Simulation summary

r2SCAN+rVV10 predicts that Cl4 I2 Pa1 Rb2 in I4/mmm has a Vzz(Rb) of 1.50 ×10²¹ V/m², a Rb-site field-gradient asymmetry parameter of 0.00, an absolute value of eQV_zz/h at the rubidium nucleus of 4.85 MHz, a max. NQR freq. (Rb) of 2.42 MHz, a Vzz(I) of 5.43 ×10²¹ V/m² and an I-site field-gradient asymmetry parameter of 0.00.
r2SCAN+rVV10 predicts that Fm-3m ScS(100) on Fm-3m SrO(100), fit 2 has a minimum interfacial distance of 1.95 angstrom and an interfacial dipole energy of 1.62 eV.
r2SCAN+rVV10 gives Ca2MgBi2 in Ibam an E_form of -0.85 eV/atom.
DFT (r2SCAN) predicts that Er1 Pt1 in Pnma has an average interband contribution to Im(ε) in the 800–2500 nm range of 32.
DFT (r2SCAN) predicts that Pd6 Zn5 Zr1 in Cmmm has an interband part of Im ε(ω) at a photon energy of 3 eV of 16 and an interband part of Im ε(ω) at a photon energy of 5 eV of 6.8.
DFT (r2SCAN) predicts that F1 K2 Rb1 Se1(111) in Pna2_1 has a γ_surf of 0.34 J/m^2.
r2SCAN with HSE06 band edges predicts that the Si self-interstitial in Ga2 Se1 Si1 in I-42d has a no. of unpaired electrons for defect charge +2 of 0.00, a no. of unpaired electrons for defect charge +1 of 1, a no. of unpaired electrons for defect charge 0 of 0.00, a no. of unpaired electrons for defect charge -1 of 1 and a no. of unpaired electrons for defect charge -2 of 0.00.
DFT-PBEsol gives AuPTe in Cm (+1.2% uniaxial strain along [010]) a lattice parameter along the a axis of 7.264 angstrom, a length of lattice vector b of 3.940 angstrom, a lattice parameter c of 4.576 angstrom, a volumetric mass density of 9.016 g/cc, an avg. NN distance rNN of 2.491 angstrom and a shortest Au–X distance (X in the first shell) of 2.462 angstrom.
DFT (r2SCAN) predicts that Ag1 Ga1 Mg2 S4 in I-42m has a volumetric mass density of 3.33 g/cc, a decomposition energy ΔEd (compound minus competing phases) of 12 meV atom⁻¹ and a cohesive energy per atom of 3.76 eV/atom.
r2SCAN+rVV10 gives C6H8ClCuN2(100) in C2/c (terminated by H2Cl over 2 C) a tensile surface stress τ averaged over in-plane directions of 0.4 N/m.
DFT-PBEsol gives Ga2 Si1 Te1 in I-42d (uniaxial [001] strain of -1%) a computed E_gap of 0.77 eV.
DFT (r2SCAN) predicts that Mo3Ni3C in Fd-3m has a closest Mo–C contact distance of 2.13 angstrom and a Ni–Ni nearest-neighbor distance of 2.38 angstrom.
r2SCAN with HSE06 band edges predicts that the P interstitial in B-ditantalum pentoxide in C2/c (growth conditions giving the lowest defect formation energy) (remark: further charges may be stable) has an E_form at the VBM (q = +5) of -13.37 eV, an E_form at the VBM (q = +3) of -7.41 eV, an E_form at the VBM (q = +1) of 1.08 eV, an E_form at the VBM (q = 0) of 5.00 eV, an E_form at the VBM (q = -1) of 8.36 eV and an E_form at the VBM (q = -3) of 17.46 eV.
DFT (r2SCAN) gives In1 Pd4 Sn1 Y2 in P-3m1 an incompressibility of 112 GPa.
DFT (r2SCAN) gives Ge3 Ti2 Zn1 in Amm2 a cell volume per atom of 15.7 Å^3/atom.
DFT (LDA) gives NiAg in Pmma (spins alternating (010) planes) a computed E_gap of 0.00 eV.